First-principles data

With r2SCAN meta-GGA, we obtain for a-Ti-Al (50 at.% Al, balance Ti) (remark: a learned potential made the glass; some cells are partly ordered; this method failed its lab check) a combined electronic and vibrational thermal conductivity at 600 K of 7.94 W/(m K).
With r2SCAN meta-GGA, we obtain for amorphous Ni55Hf25Zr20 (remark: a learned potential made the glass; this method failed its lab check) a combined electronic and vibrational thermal conductivity at 100 K of 1.79 W/(m K), a combined electronic and vibrational thermal conductivity at 150 K of 2.53 W/(m K), a combined electronic and vibrational thermal conductivity at 200 K of 3.23 W/(m K), a combined electronic and vibrational thermal conductivity at 250 K of 3.93 W/(m K), a combined electronic and vibrational thermal conductivity at 400 K of 6.04 W/(m K) and a combined electronic and vibrational thermal conductivity at 500 K of 7.47 W/(m K).
With r2SCAN meta-GGA, we obtain for a-Mg₀.₇Cu₀.₂₁Au₀.₀₉ (remark: a learned potential made the glass; this method failed its lab check) a combined electronic and vibrational thermal conductivity at 100 K of 4.50 W/(m K), a combined electronic and vibrational thermal conductivity at 150 K of 6.33 W/(m K), a combined electronic and vibrational thermal conductivity at 200 K of 7.99 W/(m K), a combined electronic and vibrational thermal conductivity at 250 K of 9.59 W/(m K), a combined electronic and vibrational thermal conductivity at 400 K of 14.7 W/(m K) and a combined electronic and vibrational thermal conductivity at 500 K of 18.5 W/(m K).
Calculations on a-Ti₀.₃₂Zr₀.₂₆W₀.₂₄B₀.₁₈ with r2SCAN meta-GGA (remark: a learned potential made the glass; this method failed its lab check) yield a combined electronic and vibrational thermal conductivity at 600 K of 9.04 W/(m K).